Simulation summary

Formula & Symmetry & Method & Frequency of the lowest Γ-point optical mode (negative values denote imaginary frequencies) [cm-1] & Linear CTE α_avg (300 K) [10⁻⁶/K] & Heat-capacity-weighted average of the mode Grüneisen parameters at room temperature & Constant-pressure heat capacity (Cp) at room temperature [J/(mol K)] & S(298.15 K) [J/(mol K)] \\
\hline
TaMo3 & Cmmm & PET-OMAD-S (machine-learned potential) & 96.40 & 5.340 & 1.561 & 94.36 & 123.00 \\
CuAu-type In0.5Ga0.5P & - & PET-OMAD-S (machine-learned potential) & 71.38 & 4.542 & 0.588 & 44.86 & 60.56 \\